DFT results

Q: What does r2SCAN give for Y4Ir7Ga6 [Im-3m]?
A: The shear modulus is 76.1 GPa, the E is 197 GPa, the ν is 0.29, the density ρ is 12 g cm⁻³, the bulk modulus under hydrostatic loading is 157 GPa and the universal elastic anisotropy index is 0.07.